Computed values

DFT (r2SCAN) gives HfFeIrAl [F-43m] an isochoric specific heat capacity (298 K) of 0.201 kJ/(kg K).
DFT (r2SCAN) predicts that Bi2(SeO3)2(SeO4) [C2/c] has an isochoric specific heat capacity (298 K) of 0.353 kJ/(kg K).
DFT (r2SCAN) predicts that LaCuS2 [P21/c] has an isochoric specific heat capacity (298 K) of 0.350 kJ/(kg K).
DFT (r2SCAN) gives K4GeO4 [P-1] an isochoric specific heat capacity (298 K) of 0.651 kJ/(kg K).
DFT (r2SCAN) gives Ag3TaS4 [Pmn21] an isochoric specific heat capacity (298 K) of 0.291 kJ/(kg K).
r²SCAN+rVV10 predicts that ZnInAlSe4 [I-4] has an isochoric specific heat capacity (298 K) of 0.311 kJ/(kg K).
r²SCAN+rVV10 gives Ca2YAgSe4 [P2/m] an isochoric specific heat capacity (298 K) of 0.324 kJ/(kg K).
DFT (r2SCAN) predicts that Na2MgSiO4 [Pna21] has an isochoric specific heat capacity (298 K) of 0.887 kJ/(kg K).